Simulation summary

intermetallic Ca4Mg3Cu2 (C2/m)
functional: r2SCAN
L*: 87
a*: 1
CIELAB b*: 6
C*: 6

BaSi2S5 (Fd-3m)
functional: r2SCAN+rVV10
elastic constant C11: 70.0 GPa
elastic constant C12: 18.4 GPa
elastic constant C44: 12.0 GPa

Sr3AsN (Pnma)
functional: r2SCAN+rVV10
magnitude of e²qQ/h at the N site: 0.221 MHz
highest N NQR frequency: 0.209 MHz

Ba2AlNbO6 (barium aluminum niobate) (Fm-3m)
functional: HSE06
calculated direct band gap: 4.462 eV

CaCdSi (calcium cadmium silicide) (P6_3/mmc)
functional: HISS
lowest zone-centre optic mode frequency (negative when imaginary): -60.59 1/cm

intermetallic Pt2Al (Pnma), +1.2% biaxial strain parallel to (010)
functional: r2SCAN
lattice constant a: 5.479 Å
b lattice parameter: 4.022 Å
lattice constant c: 8.037 Å
mass per unit volume: 15.64 g cm⁻³
average distance from each atom to its closest neighbor: 2.554 Å
d_min(Al–first shell): 2.543 Å

RhIrZnSi (rhodium iridium zinc silicide) (F-43m)
functional: r2SCAN
elastic constant C11: 310 GPa
elastic constant C12: 222 GPa
elastic constant C44: 78.4 GPa

intermetallic MnCoAl2 (P4/mmm)
functional: r2SCAN
remark: without LO-TO splitting
ω_max(Γ): 351 1/cm